Calculated properties

RbCuCl3 (space group C2/c) by r2SCAN+rVV10 and HSE06 => highest polar longitudinal frequency 307 cm-1
EuTmCuS3 (space group Cmcm) by PBEsol+U => highest polar longitudinal frequency 298 cm-1
LiY(BH4)4 (space group P-42m) by r2SCAN and r2SCAN+rVV10 => highest polar longitudinal frequency 2579 cm-1
Ba2Sn3O8 (barium tin oxide) (space group C2/m) by DFT-r2SCAN => highest polar longitudinal frequency 634 cm-1
ZnMoF6 (zinc molybdenum fluoride) (space group R-3) by r2SCAN+U and HSE06 => highest polar longitudinal frequency 671 cm-1
Ga4Cr2O9 (space group P-3c1) by r2SCAN+U and HSE06 => highest polar longitudinal frequency 730 cm-1
BiSe2 (bismuth selenide) (space group C2/m) by r2SCAN and r2SCAN+rVV10 => highest polar longitudinal frequency 193 cm-1
Sr3CoIrO6 (strontium cobalt iridium oxide) (space group C2/c) by r2SCAN+U and HSE06 => highest polar longitudinal frequency 660 cm-1
SrAu2SiSe4 (space group I222) by r2SCAN and r2SCAN+rVV10 => highest polar longitudinal frequency 420 cm-1
BaCaTa2O7 (barium calcium tantalum oxide) (space group Immm) by DFT-r2SCAN => highest polar longitudinal frequency 865 cm-1
LaWBO6 (space group P21) by DFT-r2SCAN => highest polar longitudinal frequency 1466 cm-1
beta-Li2TiO3 (space group C2/c) by DFT-r2SCAN => highest polar longitudinal frequency 773 cm-1
AgPS3 (space group C2/m) by DFT-r2SCAN => highest polar longitudinal frequency 636 cm-1
KY2CuS4 (space group Cmcm) by DFT-r2SCAN => highest polar longitudinal frequency 341 cm-1
Ba2Zn(BO3)2 (space group C2/m) by DFT-r2SCAN => highest polar longitudinal frequency 1331 cm-1
CuGa5S8 (copper gallium sulfide) (space group C2) by DFT-r2SCAN => highest polar longitudinal frequency 409 cm-1
CaMnF5 (calcium manganese fluoride) (space group C2/c) by r2SCAN+U and HSE06 => highest polar longitudinal frequency 732 cm-1
Mg4Te3S (space group Pmn21) by r2SCAN and r2SCAN+rVV10 => highest polar longitudinal frequency 357 cm-1
Sr2CuO2F2 (space group I4/mmm) by PBEsol+U => highest polar longitudinal frequency 541 cm-1
Ca3SiO (space group Imma) by DFT-r2SCAN => highest polar longitudinal frequency 396 cm-1
Ca3UO6 (calcium uranium oxide) (space group P21/c) by DFT-r2SCAN => highest polar longitudinal frequency 700 cm-1
HfTaMoO6 (hafnium tantalum molybdenum oxide) (space group P-31c) by r2SCAN+U and HSE06 => highest polar longitudinal frequency 712 cm-1
K3AuSn4 intermetallic (space group Pmmn) by DFT-r2SCAN => highest polar longitudinal frequency 182 cm-1
CaCuF4 (calcium copper fluoride) (space group I4/mcm) by PBEsol+U => highest polar longitudinal frequency 551 cm-1